DFT results

According to r2SCAN+rVV10, AgBiIn3 [P2_1/m] has a mean Bader charge (Ag) of -0.40 e, a mean Bader charge (In) of 0.15 e and a mean Bader charge (Bi) of -0.05 e.
According to r2SCAN+rVV10, orthorhombic RuB2(110) deposited on cubic ZnS(100) (remark: this method failed a lab check: work of separation) has a work of separation of 1.51 J/m².
According to r2SCAN+D3(BJ), K2Na2GeO4 [C2/m] (on the lattice of K2Na2SnO4) (remark: doubtful) has a mean electronic relative permittivity of 3.458 and a long-wavelength refractive index (mean over directions) of 1.859.
According to r2SCAN meta-GGA, Ba5Pt5Zn2 [C2/m] has a resistivity times mean free path along worst axis of 85.9 ×10⁻¹⁶ Ω m².
At the r2SCAN+U level, CuMnO6Ta [P4_2nm] shows a magnetic moment of 0.00 μB per atom.
According to r2SCAN+rVV10, C2H4N4O3S [P2_1/c] has a mean Bader basin volume (C) of 8.0 Å³, a mean Bader basin volume (H) of 3.0 Å³, a mean Bader basin volume (O) of 15.5 Å³, a mean Bader basin volume (N) of 11.8 Å³ and a mean Bader basin volume (S) of 21.0 Å³.
At the r2SCAN+D3(BJ)-ATM level, ZrNb2Cd [P42/mmc] shows a volume of 19.3 Å³ per atom.
According to r2SCAN meta-GGA, AsSc4Se2 [Cmcm] has a reflectance (450 nm) of 32 %, a reflectance (550 nm) of 42 %, a reflectance (633 nm) of 42 % and a reflectance (650 nm) of 43 %.
At the strained cells' stresses (r2SCAN) level, SeSi [Cmc2_1] shows a longitudinal modulus, as AMSET was given it of 43 GPa.
According to r2SCAN meta-GGA, YNi3Al9 [R32] has a colour CIELAB (L*) of 77, a colour CIELAB (a*) of -1, a colour CIELAB (b*) of -4 and a colour CIELAB (C*) of 4.
According to r2SCAN meta-GGA, Cu2ZnGeSe4 [I-4] (remark: without LO-TO splitting) has a highest zone-center phonon of 256 cm⁻¹.
At the r2SCAN meta-GGA level, Ca2InPd2 [C2/c] shows a rms displacement at 298 K (Ca, a) of 0.108 Å, a rms displacement at 298 K (Ca, b) of 0.104 Å, a rms displacement at 298 K (Ca, c) of 0.114 Å, a rms displacement at 298 K (Pd, a) of 0.102 Å, a rms displacement at 298 K (Pd, b) of 0.108 Å and a rms displacement at 298 K (Pd, c) of 0.099 Å.
At the r2SCAN meta-GGA level, CuFe3Zr2 [P6_3/mmc] shows a nearest neighbours (Fe–Fe) of 2.45 Å, a nearest neighbours (Fe–Cu) of 2.53 Å and a nearest neighbours (Zr–Cu) of 2.92 Å.
According to r2SCAN shifted to the HSE06 gap, Cs2F6S [P-3m1] has a refractive index at long wavelengths of 1.67, an electronic permittivity of 2.78, a refractive index at 589 nm of 1.70, a birefringence at long wavelengths of 0.012, a birefringence at 589 nm of 0.010 and a Abbe number of 30.
According to r2SCAN meta-GGA, Ca2GaSi [Amm2] has a permittivity at 633 nm (ε1) of 6.8 and a permittivity at 633 nm (ε2) of 21.
At the optB88-vdW level, an I-on-Te substitution (I_Te) in Bi2GeTeY4 [P2/m] (1 in every 4 substituted) (remark: doubtful: it includes the strain energy of another functional's geometry) shows a substitution energy of 0.66 eV.